DFT results

* Au2Mg3Pd2 (C2/m): DFT-r2SCAN shear modulus of elasticity 35.3 GPa, elastic modulus 95.2 GPa, Poisson's ratio σ 0.35, theoretical density 9.75 g/cm^3, bulk modulus 106 GPa, universal anisotropy 2.2
* AuPd6V (P4/mmm): DFT-r2SCAN shear modulus of elasticity 56.1 GPa, elastic modulus 153 GPa, Poisson's ratio σ 0.36, theoretical density 12.3 g/cm^3, bulk modulus 182 GPa, universal anisotropy 1.9
* CrWN2 (Amm2): DFT-r2SCAN shear modulus of elasticity 126 GPa, elastic modulus 327 GPa, Poisson's ratio σ 0.30, theoretical density 10.8 g/cm^3, bulk modulus 269 GPa, universal anisotropy 5.6
* 3R-MoTe2 (R3m): r2SCAN+rVV10 shear modulus of elasticity 27 GPa, elastic modulus 66 GPa
* Sc2Mn3Al2B3 (C2/m): DFT-r2SCAN shear modulus of elasticity 72 GPa, elastic modulus 174 GPa
* SrGe2F6 (C2/c): DFT-r2SCAN shear modulus of elasticity 10.0 GPa, elastic modulus 25.1 GPa, Poisson's ratio σ 0.25, theoretical density 3.40 g/cm^3, bulk modulus 14.4 GPa, universal anisotropy 3.4
* AuInS3Zr (Cmcm): DFT-r2SCAN shear modulus of elasticity 28.3 GPa, elastic modulus 73.3 GPa, Poisson's ratio σ 0.29, theoretical density 6.05 g/cm^3, bulk modulus 54.9 GPa, universal anisotropy 0.87
* La5SrZn6 (Cmmm): DFT-r2SCAN shear modulus of elasticity 24.8 GPa, elastic modulus 63.0 GPa, Poisson's ratio σ 0.27, theoretical density 6.05 g/cm^3, bulk modulus 45.5 GPa, universal anisotropy 0.53
* RbInAs4 (C2): r2SCAN+rVV10 shear modulus of elasticity 14 GPa, elastic modulus 34 GPa
* In2O4Sr (Fd-3m): r2SCAN+rVV10 shear modulus of elasticity 29 GPa, elastic modulus 81 GPa
* Au3Pr3Sb4 (I-43d): r2SCAN+rVV10 shear modulus of elasticity 44.2 GPa, elastic modulus 113 GPa, Poisson's ratio σ 0.28, theoretical density 9.74 g/cm^3, bulk modulus 85.4 GPa, universal anisotropy 0.01
* SrB2O4 (Pbcn): r2SCAN+rVV10 shear modulus of elasticity 40 GPa, elastic modulus 103 GPa
* AsSc6Se3Si2 (C2/m): DFT-r2SCAN shear modulus of elasticity 55.7 GPa, elastic modulus 137 GPa, Poisson's ratio σ 0.23, theoretical density 4.28 g/cm^3, bulk modulus 83.4 GPa, universal anisotropy 0.35
* Ge2Si8Ta2W3 (I4/mmm): r2SCAN+rVV10 shear modulus of elasticity 181 GPa, elastic modulus 422 GPa
* CuSbSe3Sr (P21/m): r2SCAN+rVV10 shear modulus of elasticity 26.2 GPa, elastic modulus 66.6 GPa, Poisson's ratio σ 0.27, theoretical density 5.58 g/cm^3, bulk modulus 48.2 GPa, universal anisotropy 0.69
* Mg2PdSr (Cmcm): DFT-r2SCAN shear modulus of elasticity 17.6 GPa, elastic modulus 45.8 GPa, Poisson's ratio σ 0.30, theoretical density 3.97 g/cm^3, bulk modulus 37.0 GPa, universal anisotropy 0.46
* Mo2O6W (P42/mnm): r2SCAN+U shear modulus of elasticity 78.5 GPa, elastic modulus 210 GPa, Poisson's ratio σ 0.34, theoretical density 7.33 g/cm^3, bulk modulus 218 GPa, universal anisotropy 2.7
* OSc6 (Pnma): DFT-r2SCAN shear modulus of elasticity 38.0 GPa, elastic modulus 96.9 GPa, Poisson's ratio σ 0.27, theoretical density 3.24 g/cm^3, bulk modulus 71.4 GPa, universal anisotropy 0.35
* AlCaPt2Sn (P4/nmm): DFT-r2SCAN shear modulus of elasticity 18.1 GPa, elastic modulus 51.3 GPa, Poisson's ratio σ 0.41, theoretical density 9.44 g/cm^3, bulk modulus 92.2 GPa, universal anisotropy 2.8
* As2Na2Si (Ibam): DFT-r2SCAN shear modulus of elasticity 11.5 GPa, elastic modulus 30.6 GPa, Poisson's ratio σ 0.33, theoretical density 3.11 g/cm^3, bulk modulus 29.8 GPa, universal anisotropy 2.6
* TmTe5 (Cmcm): r2SCAN+rVV10 shear modulus of elasticity 10 GPa, elastic modulus 27 GPa
* In2Mg2Rh3 (R-3m): DFT-r2SCAN shear modulus of elasticity 45.4 GPa, elastic modulus 120 GPa, Poisson's ratio σ 0.32, theoretical density 7.91 g/cm^3, bulk modulus 111 GPa, universal anisotropy 0.43
* ScTi2Ni3 (P4/mmm): DFT-r2SCAN shear modulus of elasticity 52.1 GPa, elastic modulus 140 GPa, Poisson's ratio σ 0.34, theoretical density 6.16 g/cm^3, bulk modulus 145 GPa, universal anisotropy 0.30
* La2CoNiC (P4/mmm): DFT-r2SCAN shear modulus of elasticity 36.2 GPa, elastic modulus 95.7 GPa, Poisson's ratio σ 0.32, theoretical density 6.76 g/cm^3, bulk modulus 88.5 GPa, universal anisotropy 4.1